Computed values

alpha-Mn<sub>2</sub>V<sub>2</sub>O<sub>7</sub> was studied in r²SCAN+U, where its other spins edge below the valence band top equals 2.02 eV and its other spins edge above the conduction band bottom equals 0.36 eV.

hexagonal Ti<sub>4</sub>Fe<sub>3</sub>Zn<sub>5</sub> [P-6m2] (double counting: fixed, bands: r2scan, kelvin: 600) was studied in r²SCAN+DMFT at 600 K with a fixed double counting, paramagnetic, where its paramagnet's gap by DMFT equals 0.0 eV, its paramagnet's largest lasting local moment along one axis by DMFT equals 0.76 μB and its largest instantaneous local moment along one axis by DMFT equals 1.88 μB.

pyrochlore Nd<sub>2</sub>Pt<sub>2</sub>O<sub>7</sub> was studied in r²SCAN, where its shear modulus equals 88.9 GPa, its Young's modulus equals 233 GPa, its Poisson ratio equals 0.31, its density equals 9.26 g/cm³, its hydrostatic bulk modulus equals 202 GPa and its universal anisotropy index equals 0.13.

trigonal Ba<sub>3</sub>Fe<sub>2</sub>RhO<sub>9</sub> [P-3m1] was studied in r²SCAN+U shifted to the HSE06 gap, where its refractive index at 589 nm (across c) equals 2.88 and its refractive index at 589 nm (along c) equals 3.20.

Within r²SCAN, orthorhombic ordered ScGa<sub>0.75</sub>Al<sub>0.25</sub> [Pmm2] is found to have a magnetisation of 0.052 T and a spin polarisation at Fermi level of 15 %.

Within r²SCAN, a (210) slab of cubic ordered Hf<sub>0.25</sub>Ti<sub>0.75</sub>N [Pm-3m] (HfN (out of HfTiN<sub>2</sub>) termination above Ti<sub>2</sub>N<sub>2</sub>) is found to have a work function of 2.49 eV.

rhombohedral NiSi(BO<sub>3</sub>)<sub>2</sub> [R-3] was studied in r²SCAN+U (remark: without LO-TO splitting), where its top optical phonon equals 1269 cm⁻¹.

Within r²SCAN+U, orthorhombic RbCdCrF<sub>6</sub> [Imma] is found to have a volume of 15.5 Å³ per atom.

Within HSE06, monoclinic ordered Zn<sub>0.25</sub>Cd<sub>0.75</sub>S<sub>0.5</sub>Se<sub>0.5</sub> [Cm] is found to have a computed band gap of 1.92 eV.

tetragonal Ca<sub>4</sub>PdAg<sub>3</sub> [P4/mmm] was studied in r²SCAN, where its interband ε2 (0.5 eV) equals 24, its interband ε2 (0.75 eV) equals 10, its interband ε2 (1 eV) equals 21, its interband ε2 (1.25 eV) equals 19, its interband ε2 (1.5 eV) equals 11 and its interband ε2 (2 eV) equals 6.8.

orthorhombic La<sub>6</sub>GeSi<sub>2</sub> [Immm] was studied in r²SCAN, where its electrons per atom (filled shells, La 5d) equals 2.2, its band centre from the Fermi level (filled shells, La 5d) equals -1.43 eV, its electrons per atom (filled shells, La 4f) equals 0.1, its band centre from the Fermi level (filled shells, La 4f) equals -1.18 eV, its electrons per atom (filled shells, Ge 4s) equals 1.4 and its band centre from the Fermi level (filled shells, Ge 4s) equals -7.92 eV.

RbCoCrTe3 [P21/m] was studied in r²SCAN+rVV10, where its states at Fermi level with spin-orbit coupling equals 0.30 per eV per atom.

orthorhombic Zr<sub>3</sub>CuO [Cmcm] was studied in r²SCAN, where its phonon energy below which half of the resistivity at 77 K lies equals 12 meV.

As measured, Zn3P2 (P42/nmc) has a band gap of 1.5 eV (tetragonal, direct). alpha-Zn<sub>3</sub>P<sub>2</sub> (based on the r2SCAN crystal structure) was studied in r²SCAN with independent particles and HSE06's gap, where absorption reaches 1 per μm, where its computed optical gap equals 2.08 eV.

Within HSE06, an Y<sub>Cd</sub> center in wurtzite CdS (remark: further charges may be stable) is found to have a transition level above valence band (+1/0) of 2.20 eV and a transition level below conduction band (+1/0) of 0.03 eV.

tetragonal La<sub>5</sub>Si<sub>3</sub> [I4/mcm] was studied in r²SCAN, where its mean Bader charge (La) equals 1.09 e and its mean Bader charge (Si) equals -1.81 e.

Sc4N3 [C2/m] was studied in r²SCAN, where its energy of formation equals -1.88 eV per atom.

1L WSSe (S side down) on a graphite electrode was studied in r²SCAN+rVV10 with HSE06 band edges (remark: this method failed a lab check: a barrier's change between two contacts, against spectra), where its electron barrier equals 0.469 eV and its hole barrier equals 1.46 eV.

Within r²SCAN, tetragonal Li<sub>2</sub>LaAlO<sub>4</sub> [I-42m] is found to have a nearest neighbours (Al–O) of 1.77 Å, a nearest neighbours (Li–O) of 1.99 Å and a nearest neighbours (La–O) of 2.43 Å.

Within r²SCAN+rVV10, a (110) slab of cubic LiAlC [F-43m] is found to have a surface ionization energy of 3.72 eV.

Within r²SCAN + SOC, orthorhombic V<sub>6</sub>Cr<sub>5</sub>Ni [Immm] is found to have a spin magnetisation of 0.08 T.

tetragonal NbV<sub>2</sub>Ir<sub>3</sub> [P4/mmm] was studied in r²SCAN, where its interband ε2 (3 eV) equals 28 and its interband ε2 (5 eV) equals 12.

Within r²SCAN, Rh6Zn5In [Immm] is found to have a colour CIELAB (L*) of 76, a colour CIELAB (a*) of -3, a colour CIELAB (b*) of -1 and a colour CIELAB (C*) of 3.

Within r²SCAN shifted to the HSE06 gap, Pr3Si2O8Cl [C2/c] is found to have a refractive index at 589 nm (at 40° from c) of 1.85, a refractive index at 589 nm (along b) of 1.86 and a refractive index at 589 nm (at 32° from a) of 1.88.